DFT results

monoclinic K4B10O15(OH)4 (C2/c, no. 15), substitutional Ge impurity at the B site (Ge_B), site 8f at 0.04 0.34 0.83 | r2SCAN with HSE06 band edges | ZPL energy for hole capture by the -1 charge state: 4.06 eV | dFC (hole capture, initial charge state -1): 1.82 eV | mean phonon energy Eph for capture of a hole by the -1 charge state: 80 meV | classical activation energy for non-radiative capture of a hole by the defect with charge -1: 0.69 eV | luminescence peak if a centre of charge -1 captures a hole radiatively: 2.24 eV | full width at half maximum of the emission band at 300 K for hole capture at charge -1: 0.94 eV